{"compound": "TaNbS4", "space_group": "P-6m2", "method": "r2SCAN+rVV10", "maximum magnetic moment on an individual atom [μ_B]": 0.42, "saturation magnetisation μ_0M_s [T]": 0.00, "absolute DOS spin polarization at EF [%]": 0.0, "energy advantage of parallel spin alignment over the best alternative arrangement [meV per magnetic atom]": -15}